First-principles data

Formula & Space group & Theory & Remark & Result \\
\hline
cubic AcP & Fm$\bar{3}$m & HSEsol & - & total magnetic moment 0.00 μB per formula unit \\
Cu2MgZnP4O14 & C2 & B1WC & another spin order may be lower & net magnetic moment 2.00 μB per formula unit \\
rhombohedral KFe(SeO$_{4}$)$_{2}$ & R$\bar{3}$ & r2SCAN+U & - & magnetic moment per formula unit 0.00 μB \\
orthorhombic NiV$_{2}$O$_{6}$ & Cmmm & r2SCAN & another spin order may be lower & total magnetic moment per formula unit 2.00 μB \\